CdMgS$_2$ in R3m, No. 160 was studied in PBEsol, where its computed minimum vertical band gap equals 1.806 eV. Within PBE, InGa$_3$Al$_2$N$_6$ in P3m1, No. 156 (biaxially strained by +1.5% in the (0001) plane) is found to have an electron effective mass m* of 0.17 m0. Within r2SCAN+U, Co$_2$TcO$_4$ in Imma, No. 74 is found to have a magnetic moment of 0.43 μB per atom. Mg$_3$ZnO$_4$ in P4/mmm, No. 123 (biaxially strained by -1.6% in the (001) plane) was studied in PW91, where its E(ε) − E(0) equals 4.596 meV/atom and its avg. in-plane stress (+ = tension) equals -5.015 GPa. Within PBE+D3, CuAu-ordered GaAlN2 in P-4m2 is found to have a cell volume per atom of 11.0 Å³/atom. NaZn2ScS4 in P-3m1 was studied in r2SCAN, where its enthalpy of formation equals -1.48 eV atom⁻¹. ZrNbSi$_2$ in R-3m, No. 166 was studied in SevenNet-0 (machine-learned potential) (remark: doubtful: it relaxed to a cell whose proportions differ from the given one's by over 8%), where its enthalpy of formation equals -0.55 eV atom⁻¹. Within SevenNet-0 (machine-learned potential), NaBiO$_3$ in R3c, No. 161 (initial symmetry: Cc (No. 9)) is found to have a relative energy vs. the R-3c polymorph of -12.46 meV/atom.